Computed values

Q: What does r2SCAN meta-GGA give for Cu₃Ti₂Ta₂O₁₂ [No. 12]?
A: The energy above hull is 24 meV/atom, the cohesive energy is 6.15 eV/atom, the density is 6.79 g/cm³ and the formation energy with spin-orbit coupling is -2.407 eV/atom.

Q: What does r2SCAN+rVV10 give for a Co₂Si(100)/zinc-blende BN(100) stack?
A: The shortest distance across is 1.92 Å and the interface dipole is -0.733 eV.

Task: estimate the r2SCAN+rVV10 result for Rb₂PbTeS [No. 11].
Answer: energy above hull 17 meV/atom, cohesive energy 3.06 eV/atom, density 4.31 g/cm³ and formation energy with spin-orbit coupling -0.967 eV/atom

Task: estimate the r2SCAN+U result for K₂GaNpCl₆ [No. 146].
Answer: nearest neighbours (Np–Cl) 2.74 Å, nearest neighbours (Ga–Cl) 2.94 Å and nearest neighbours (K–Cl) 3.11 Å

Q: What does HSE06 with spin–orbit coupling give for holes in Se₂S [No. 1]?
A: The Seebeck coefficient at 600 K (doping 1e+18 per cm³) is 720 μV/K, the Seebeck coefficient at 600 K (doping 1e+19 per cm³) is 522 μV/K, the Seebeck coefficient at 600 K (doping 1e+20 per cm³) is 326 μV/K and the Seebeck coefficient at 600 K (doping 1e+21 per cm³) is 147 μV/K.

Q: What does PET-OMat-S (machine-learned potential) give for Y3Sc2GaN6 [P3m1]?
A: The bulk modulus is 169 GPa.

Q: What does r2SCAN+rVV10 give for Al₀.₇Si₀.₁₄Hf₀.₀₉La₀.₀₇OxNy glass (N/(N+O) = 0.16) (remark: a learned potential made the glass)?
A: The Cahill-Pohl minimum thermal conductivity at 300 K is 1.3 W/(m K), the Cahill-Pohl minimum thermal conductivity at high temperature is 1.6 W/(m K), the longitudinal speed of sound is 6.89 km/s and the transverse speed of sound is 3.75 km/s.

Q: What does r2SCAN meta-GGA give for Hf₅Si₄ [No. 193]?
A: The colour CIELAB (L*) is 77, the colour CIELAB (a*) is 0.00, the colour CIELAB (b*) is 2 and the colour CIELAB (C*) is 2.